Computed values

r²SCAN predicts that LiLaOTe (space group P4/nmm) has an energy above hull (E_hull) of 0.0 meV atom⁻¹, a cohesive energy E_c of 5.17 eV per atom, a ρ_calc of 5.54 g cm⁻³ and an E_form (SOC) of -2.508 eV per atom.

r2SCAN+rVV10 gives monoclinic Sr3BiAs (space group #14) an energy above hull (E_hull) of 37 meV atom⁻¹, a cohesive energy E_c of 3.49 eV per atom, a ρ_calc of 5.06 g cm⁻³ and an E_form (SOC) of -1.191 eV per atom.

r²SCAN predicts that rhombohedral Ca3LaRhO6 (space group #167) has an energy above hull (E_hull) of 104 meV atom⁻¹, a cohesive energy E_c of 5.71 eV per atom and a ρ_calc of 5.22 g cm⁻³.

r2SCAN+rVV10 gives C30H30Gd2N2O16 (space group P-1) an energy above hull (E_hull) of 147 meV atom⁻¹, a cohesive energy E_c of 5.22 eV per atom and a ρ_calc of 2.08 g cm⁻³.

r2SCAN+rVV10 gives rhombohedral Ca2P2Se6 (space group #148) an energy above hull (E_hull) of 47 meV atom⁻¹, a cohesive energy E_c of 3.79 eV per atom and a ρ_calc of 3.82 g cm⁻³.

r2SCAN+rVV10 predicts that Cs2OsO4 (space group Cmcm) has an energy above hull (E_hull) of 58 meV atom⁻¹, a cohesive energy E_c of 4.59 eV per atom, a ρ_calc of 5.16 g cm⁻³ and an E_form (SOC) of -1.516 eV per atom.

r2SCAN+rVV10 predicts that trigonal Cs2NdGdS4 (space group #164) (remark: 4f levels left out) has an energy above hull (E_hull) of 2 meV atom⁻¹, a ρ_calc of 4.81 g cm⁻³ and a net magnetic moment excluding Nd 4f moments of 0.00 μB per formula unit.

r²SCAN gives orthorhombic Fr3LiPb4 (space group #63) an energy above hull (E_hull) of 0.0 meV atom⁻¹, a ρ_calc of 6.97 g cm⁻³ and an E_form (SOC) of -0.395 eV per atom.

r²SCAN predicts that monoclinic Na2CdSnO4 (space group #10) has an energy above hull (E_hull) of 28 meV atom⁻¹, a cohesive energy E_c of 3.96 eV per atom, a ρ_calc of 5.67 g cm⁻³ and an E_form (SOC) of -1.726 eV per atom.

r²SCAN gives tetragonal LaMnSbO (space group #129) an energy above hull (E_hull) of 0.0 meV atom⁻¹, a cohesive energy E_c of 5.16 eV per atom, a ρ_calc of 6.35 g cm⁻³ and an E_form (SOC) of -2.025 eV per atom.

r2SCAN+rVV10 gives C12H10N2O7S2Zn2 (space group P-1) an energy above hull (E_hull) of 222 meV atom⁻¹, a cohesive energy E_c of 4.93 eV per atom and a ρ_calc of 2.31 g cm⁻³.

r2SCAN+rVV10 gives LiCaI3 (space group P21/m) an energy above hull (E_hull) of 17 meV atom⁻¹, a cohesive energy E_c of 3.28 eV per atom, a ρ_calc of 3.84 g cm⁻³ and an E_form (SOC) of -1.620 eV per atom.

r2SCAN+rVV10 predicts that rhombohedral FrRbBr2 (space group #166) has an energy above hull (E_hull) of 34 meV atom⁻¹, a ρ_calc of 4.34 g cm⁻³ and an E_form (SOC) of -1.954 eV per atom.

r2SCAN+U predicts that monoclinic NaPu(HF2)2F2 (space group #14) has an energy above hull (E_hull) of 71 meV atom⁻¹ and a ρ_calc of 4.96 g cm⁻³.

r2SCAN+U+rVV10 gives trigonal PaVI6 (space group #162) an energy above hull (E_hull) of 4 meV atom⁻¹, a ρ_calc of 5.30 g cm⁻³ and an E_form (SOC) of -0.973 eV per atom.

r2SCAN+rVV10 gives La3Au3Sb4 (space group I-43d) an energy above hull (E_hull) of 0.0 meV atom⁻¹, a cohesive energy E_c of 4.62 eV per atom, a ρ_calc of 9.47 g cm⁻³ and an E_form (SOC) of -1.098 eV per atom.

r²SCAN predicts that LiTaO3 (space group Pnma) has an energy above hull (E_hull) of 23 meV atom⁻¹, a cohesive energy E_c of 6.53 eV per atom, a ρ_calc of 7.42 g cm⁻³ and an E_form (SOC) of -2.920 eV per atom. When LiTaO3 (R3c) is measured, the density is 7.4 g/cm³ (single crystal). When LiTaO3 (hexagonal, R3c) is measured, the formation enthalpy is -1419.2 kJ/mol (298 K).

r²SCAN predicts that tetragonal Na5TbMo4O16 (space group #88) (remark: 4f levels left out) has an energy above hull (E_hull) of 0.0 meV atom⁻¹ and a ρ_calc of 4.12 g cm⁻³.

r2SCAN+rVV10 gives monoclinic C10H8BrN (space group #14) an energy above hull (E_hull) of 238 meV atom⁻¹, a cohesive energy E_c of 5.11 eV per atom and a ρ_calc of 1.83 g cm⁻³.

r²SCAN predicts that MgTi2O2(PO4)2 (space group P21/c) has an energy above hull (E_hull) of 0.0 meV atom⁻¹, a cohesive energy E_c of 6.01 eV per atom and a ρ_calc of 3.27 g cm⁻³.

r²SCAN gives monoclinic CsGa(SeO4)2 (space group #12) an energy above hull (E_hull) of 0.0 meV atom⁻¹, a cohesive energy E_c of 3.85 eV per atom and a ρ_calc of 4.15 g cm⁻³.

r²SCAN predicts that orthorhombic LaCmS3 (space group #62) has an energy above hull (E_hull) of 0.0 meV atom⁻¹, a cohesive energy E_c of 5.72 eV per atom, a ρ_calc of 6.64 g cm⁻³, a total magnetization of 0.00 μB per formula unit and an E_form (SOC) of -2.391 eV per atom.

r2SCAN+U predicts that triclinic CoMn2(PO4)3 (space group #2) has an energy above hull (E_hull) of 34 meV atom⁻¹ and a ρ_calc of 3.57 g cm⁻³.

r2SCAN+U predicts that TlFe3F9 (space group Amm2) has an energy above hull (E_hull) of 6 meV atom⁻¹, a ρ_calc of 4.64 g cm⁻³ and an E_form (SOC) of -2.507 eV per atom.